Simulation summary

Formula; Symmetry; Functional; Remark; Total magnetic moment [μB/formula unit]
NiSmP; P63/mmc; DFT-r2SCAN; 4f moments left out; 0.00
VZrAs; P-62m; DFT-r2SCAN; -; 1.4
Mn6RuPdN2; P4/mmm; DFT-PBE; "doubtful; another spin order may be lower"; 12.03
KSbAs2O8; P-3m1; DFT-PBE; -; 0.00
Co4NbW; F-43m; LAK; -; 8.04
V2Fe2MnCoO10; Pmc21; r2SCAN+U; -; 2.00
Rh2Nb; Cmmm; DFT-r2SCAN; -; 0.00
Mo3Ra4O10; Immm; r2SCAN+U; -; 0.00
RuTiSr2O6; Fm-3m; AM05; -; 1.75
Tl4Nd5; P63/mcm; DFT-PBE; 4f moments left out; 0.00
VZrHf2N4; Cmmm; DFT-PBEsol; another spin order may be lower; 0.96
Ni2PtPdCo2; P3m1; r2SCAN+rVV10; another spin order may be lower; 5.97
WTiO5; Pnma; r2SCANh; -; 0.00
gadolinium vanadate; I41/amd; DFT-r2SCAN; -; 0.00
Ir2GaO6; Cmmm; DFT-r2SCAN; -; 0.00
CdCuMn2; F-43m; DFT-PBEsol; -; 0.17
Zn3V; P63/mmc; TM; another spin order may be lower; 1.00
Ta3SiB5; Cmcm; DFT-PBE; -; 0.00
HgMg4S5; I-4; DFT-r2SCAN; -; 0.00
V2Y2Ge2C; I4/mmm; DFT-r2SCAN; -; 0.00
V5Ca5O14; P1; DFT-r2SCAN; another spin order may be lower; 7.01
GaCu2Mn; P4/mmm; DFT (LDA); -; 0.00
Ta9S; P4/mmm; r2SCAN+rVV10; -; 0.00
Ni2SnS3; P-3m1; DFT-HSE06; "doubtful; other calculations of this phase find no net moment"; 1.00
Re4Ta2TiHf; P4/mmm; DFT-r2SCAN; -; 0.00
Pt3Pd; I4/mmm; DFT-r2SCAN; -; 1.4
ScLiCs2Cl6; R-3m; DFT-PBE; -; 0.00
GaAl3Co6Sr2; P-6m2; vdW-DF; another spin order may be lower; 4.01
PdY2BaO5; P4/mbm; DFT-r2SCAN; -; 0.00
AlZnSbSe; Pmn21; r2SCAN+rVV10; -; 0.00
VSb3S8; R-3m; r2SCAN+rVV10; another spin order may be lower; 1.96
Sn2AlNb5; I4/mcm; DFT-PBE; -; 0.00